Simulation summary

GGA-PBEsol predicts that Fe_Ti in half-Heusler PtTiGe (space group F-43m, No. 216) (1/8 substitution) has a ΔE_sub of 3.0 eV.
r²SCAN predicts that Ga_Ge (next to 2 Ge, 4 Hf and 3 Zr) in ZrHfGe2 (space group Pmc21, No. 26) (1/16 substitution) has a ΔE_sub of 0.0 eV.
vdW-DF-cx gives Ge_N (site 2 of 2) in orthorhombic magnesium silicon nitride (space group Pna21, No. 33) (1/16 substitution) (remark: doubtful: it includes the strain energy of another functional's geometry) a ΔE_sub of 7.0 eV.
vdW-DF2 predicts that Hf_Au in gold (space group Fm-3m, No. 225) (1/27 substitution) (remark: doubtful: it includes the strain energy of another functional's geometry) has a ΔE_sub of -1.3 eV.
GGA-PBEsol gives Mn_Ta in Heusler AlCo2Ta (1/8 substitution) a ΔE_sub of 0.5 eV.
r²SCAN predicts that Bi substituting for Se (next to 1 Se) in LaSe2 (space group P21/c) (1 in 16) (remark: doubtful) has a ΔE_sub of 1.2 eV.
GGA-PBEsol predicts that Sb_Bi in BiPdTi6 (space group Pm-3, No. 200) (1/4 substitution) has a ΔE_sub of -1.1 eV.
GGA-PBEsol predicts that N_O (next to 1 Zn) in ZnSr2O3 (space group Immm, No. 71) (1/15 substitution) has a ΔE_sub of 5.0 eV.
rev-vdW-DF2 gives Re_Pd (site 1 of 2) in alpha-Pd3Nb (1/27 substitution) (remark: doubtful: it includes the strain energy of another functional's geometry) a ΔE_sub of 1.4 eV.
SOGGA predicts that Cl_Te (next to 2 Pb and 4 Sn) in Sn3PbTe4 (space group Cmmm, No. 65) (1/16 substitution) has a ΔE_sub of -0.2 eV.
GGA-PBEsol gives Sb_P (site 2 of 3) in In6P5As (space group P-4m2, No. 115) (1/10 substitution) a ΔE_sub of 0.6 eV.
AM05 gives Lu substituting for Mo in scheelite-type BaMoO4 (space group I41/a) (1 in 4) (remark: doubtful: it includes the strain energy of another functional's geometry) a ΔE_sub of 4.9 eV.